YOI (yttrium oxyiodide) (P4/nmm, no. 129) was studied in r2SCAN+D3(BJ), where its unit-cell volume equals 142.0 Å³ and its number of formula units Z equals 2.
MnSe (manganese selenide) (R-3m, no. 166) was studied in PBEsol, where its unit-cell volume (hexagonal axes) equals 111.3 Å³ and its number of atoms in the cell equals 6.
Within r2SCAN, Fe₂Sc₄Si₃Ge (Cm, no. 8) is found to have a unit-cell volume of 322.6 Å³ and a number of atoms in the cell of 20.
NaCuFe2S4 (P21) was studied in r2SCAN, where its unit-cell volume equals 321.9 Å³ and its number of atoms in the cell equals 16.